Task: estimate the r2SCAN result for UPt2Si2 (space group P4/nmm).
Answer: magnetization M 0.00 μB per atom

Q: What does r2SCAN give for Ba2AgP2O8 (space group P21/c)?
A: The magnetization M is 0.00 μB per atom.

Q: What does r2SCAN give for Ca3LaAg2 (space group Pmc21)?
A: The magnetization M is 0.03 μB per atom.

Task: estimate the r2SCAN result for Sn3U (space group Pm-3m).
Answer: magnetization M 0.00 μB per atom

Q: What does HSE06 give for Nb2MnS4Se2 (space group P3m1) (AFM stacking of FM (0001) layers)?
A: The magnetization M is 0.00 μB per atom.

Task: estimate the r2SCAN result for Gd3Co (space group Pnma).
Answer: magnetization M 0.00 μB per atom

Q: What does HSE06 give for CuGaGeS4 (space group I-4)?
A: The magnetization M is 0.00 μB per atom.

Task: estimate the HSE06 result for Ir5Cr (space group Cmmm).
Answer: magnetization M 0.19 μB per atom

Task: estimate the HSE06 result for Cr4SiN3 (space group P63/mmc) (at the lattice parameters of Cr4AlN3).
Answer: magnetization M 1.44 μB per atom

Task: estimate the r2SCAN+rVV10 result for C6H14CuN2O6 (space group P21).
Answer: magnetization M 0.00 μB per atom

Q: What does r2SCAN+rVV10 give for MoW3S8 (space group P-6m2)?
A: The magnetization M is 0.00 μB per atom.

Task: estimate the r2SCAN+rVV10 result for CsCl-type BaTe.
Answer: magnetization M 0.00 μB per atom

Q: What does r2SCAN+U+rVV10 give for Ti2Rb3Br9 (space group Cmc21)?
A: The magnetization M is 0.14 μB per atom.

Task: estimate the r2SCAN result for Ba2AuSn16 (space group Fd-3m).
Answer: magnetization M 0.00 μB per atom

Task: estimate the r2SCAN+U result for NiCu2TeO6 (space group Ibca).
Answer: magnetization M 0.00 μB per atom

Task: estimate the optB86b-vdW+SOC result for NpAsTe (space group P4/nmm).
Answer: magnetization M 1.05 μB per atom

Task: estimate the r2SCAN result for Ir7ZnSr24O48 (space group P-1) (remark: the magnetic order is undecided).
Answer: magnetization M 0.06 μB per atom

Task: estimate the HSE06+D3 result for PbSn11S24 (space group R-3).
Answer: magnetization M 0.00 μB per atom

Q: What does r2SCAN+U give for olivine NiPO4?
A: The magnetization M is 0.17 μB per atom.

Task: estimate the r2SCAN+rVV10 result for Ni2SiTe4 (space group P3m1).
Answer: magnetization M 0.00 μB per atom

Task: estimate the r2SCAN+rVV10 result for Ag3VTe4 (space group P-43m).
Answer: magnetization M 0.00 μB per atom

Q: What does r2SCAN give for La3Ni2 (space group C2/m)?
A: The magnetization M is 0.07 μB per atom.

Q: What does r2SCAN give for FeGa3La4O12 (space group P-1)?
A: The magnetization M is 0.25 μB per atom.

Task: estimate the r2SCAN result for IrMgLiO4 (space group Imma).
Answer: magnetization M 0.00 μB per atom

Task: estimate the r2SCAN result for V2CrTe4 (space group C2/m).
Answer: magnetization M 1.14 μB per atom

Q: What does PBEsol give for Ga3Zr2 (space group Fdd2)?
A: The magnetization M is 0.00 μB per atom.

Q: What does r2SCAN+U give for Ni2MgBiO6 (space group R3)?
A: The magnetization M is 0.30 μB per atom.

Task: estimate the r2SCAN+U result for Cu2Zn3(SO4)2(OH)6·4H2O (space group P-1).
Answer: magnetization M 0.00 μB per atom

Q: What does r2SCAN give for Rb4TlBiI10O30 (space group C2)?
A: The magnetization M is 0.00 μB per atom.

Task: estimate the r2SCAN result for SnCuDy (space group P63mc) (remark: 4f moments left out).
Answer: magnetization M 0.00 μB per atom

Task: estimate the PBEsol result for Co2BiSbO6 (space group R-3).
Answer: magnetization M 0.60 μB per atom

Q: What does r2SCAN give for Co2ZrEr (space group Fm-3m) (-1.5% (110) biaxial strain)?
A: The magnetization M is 1.06 μB per atom.